{"formula": "HO–Si–Si(O)–Br dimers at +1% strain", "xc": "r2SCAN ΔSCF with a full core hole", "Si 2p core-level shift of the right atom [eV]": 1.19}